Ba3La2MoO9 [P-3m1] by r2SCAN → Mo–O nearest-neighbor distance 1.92 Å, La–O nearest-neighbor distance 2.30 Å, Ba–O nearest-neighbor distance 2.88 Å
Pb4S2SeTe [P4mm, no. 99], substitutional Sb impurity at the Te site, 1 in 4 by HSE06 → calculated max. energy gap near EF 0.379 eV, calculated ε(lowest unoccupied) − ε(highest occupied) 0.000 eV
Ag6YF12 [R-3, no. 148] by r2SCAN → heat of formation -1.90 eV/atom
SnOF2 [P21, no. 4] by r2SCAN → electron band mass 0.36 mₑ
Na2LiIrO4 [P2/m] by r2SCAN → density-of-states mass of conduction electrons 6.5 mₑ, Nc at 300 K 4.2e+20 per cm³, separation between the lowest conduction band and the next one of the same spin 0.08 eV, effective mass of a hole (m*h) 2.7 mₑ, m*_DOS,h 2.4 mₑ, 300 K effective density of valence-band states NV 9.3e+19 per cm³
Sr3Na4P4 [Immm, no. 71] by r2SCAN → density-of-states mass of conduction electrons 1.5 mₑ, Nc at 300 K 4.6e+19 per cm³, gap to the next-higher conduction band 1.14 eV, effective mass of a hole (m*h) 0.60 mₑ, m*_DOS,h 0.77 mₑ, 300 K effective density of valence-band states NV 1.7e+19 per cm³
GeSi7 [P3m1, no. 156], -1.5% biaxial strain in the (10-10) plane, other dimensions held by Tersoff (force field) → strain-induced change in total energy 6.705 meV/atom, half-trace of the in-plane stress tensor (compression negative) -3.638 GPa
Ag2Ti [P4/nmm, no. 129] by r2SCAN → ⟨V_Bader⟩(Ti) 14.1 Å3, ⟨V_Bader⟩(Ag) 18.4 Å3
Hf3Sr3Sb2P4 [P-1, no. 2] by HSE06 → incompressibility 69 GPa
ScFe3O6 [P21, no. 4] by r²SCAN+U → V/N 11.1 Å3/atom
Na2NiO3 [Fddd], element: O by r²SCAN+U → formation energy of a surface O vacancy 0.92 eV
thallium(III) arsenate (TlAsO4) [Cmcm, no. 63], (112)-oriented surface by r²SCAN+rVV10 → surface energy per unit area 0.68 J/m^2
MgLi2GeTe4 [I-4, no. 82] by PET-MAD-S 1.6 (machine-learned potential) → minimum optical phonon frequency ω_min at the Γ point (imaginary modes negative) 41.08 cm⁻¹
NiFrBr3 [P63/mmc, no. 194] by r²SCAN+U+rVV10 → paramagnetic Curie temperature θp -23 K
PdCsBr3(010) surface [C2/m, no. 12], 21.4 Å film by HSE12+SOC → calculated band-gap energy 3.17 eV
NaAlH2 [Pm] by r2SCAN → electron band mass 0.55 mₑ